Computed values

* Ta2O5 [Cmmm]: DFT-PBE volume of the unit cell 197.8 Å³, number of formula units Z 2
* Cd2SSe [P3m1]: DFT-PBEsol volume of the unit cell (4 atoms) 105.9 Å³
* dithallium tritelluride [Cc, No. 9]: r2SCAN0 conventional cell volume (20 atoms) 743.6 Å³
* InGaPSb [Pmm2, No. 25]: DFT (LDA) conventional cell volume (8 atoms) 212.0 Å³
* TlLuTe₂ [P6₃/mmc, No. 194]: DFT-r2SCAN unit-cell volume 270.7 Å³, number of formula units Z 2
* Sr₂PdAg [P4/mmm, No. 123]: HISS conventional cell volume 115.2 Å³, number of formula units Z 1
* ZrSiO [P4/nmm]: PET-MAD-S 1.6 (machine-learned potential) unit cell volume 79.61 Å³, number of formula units Z 2, volume per atom 13.27 Å³
* Mg₅Se₂Te₃ [R3m, No. 160]: PET-MAD-S 1.6 (machine-learned potential) unit cell volume (hexagonal axes) 918.5 Å³, number of formula units Z 3